First-principles data

Calculations on p-type conduction in IrSbTe [P2_13] with HSE06 + SOC yield a Seebeck coefficient at 600 K (doping 1e+18 per cm³) of 665 μV/K, a Seebeck coefficient at 600 K (doping 1e+19 per cm³) of 468 μV/K, a Seebeck coefficient at 600 K (doping 1e+20 per cm³) of 276 μV/K and a Seebeck coefficient at 600 K (doping 1e+21 per cm³) of 110 μV/K.

Calculations on Sr7SiN6 [Pbcn] with r2SCAN meta-GGA yield a nearest neighbours (Si–N) of 1.79 Å and a nearest neighbours (Sr–N) of 2.51 Å.

Calculations on a neutral interstitial Xe atom in CaIn2PbCl6 [R3] (30-atom simulation cell) with OFR2 yield a theoretical widest gap near the Fermi level of 2.360 eV and a theoretical gap between filled and empty levels of 2.360 eV.

Calculations on Y2Th3N6 [C2/m] with r2SCAN meta-GGA yield a net magnetic moment of 0.0 μB per atom.

With r²SCAN+rVV10, we obtain for C19H9F6O3P [R-3c] an electron mass (in the ab plane) of 3.3 m_e and an electron mass (along c) of 13 m_e.

Calculations on LaCo2Ga2B [P4/mmm] with r2SCAN meta-GGA yield an electrons per atom (filled shells, La 5d) of 2.3, a band centre from the Fermi level (filled shells, La 5d) of -2.79 eV, an electrons per atom (filled shells, La 4f) of 0.2, a band centre from the Fermi level (filled shells, La 4f) of -1.81 eV, an electrons per atom (filled shells, Co 3d) of 7.8 and a band centre from the Fermi level (filled shells, Co 3d) of -2.11 eV.

With r²SCAN+D3(BJ), we obtain for Sb7PS12 [Pm] a hole mass (harmonic mean over directions) of 1.087 m_e.

With r2SCAN meta-GGA, we obtain for YZrB4 [P6/mmm] (spin-orbit: if heavy) a resistivity at 300 K of a square wire 8 nm wide in r2SCAN, with any correction for spin-orbit coupling of 20.9 μΩ cm.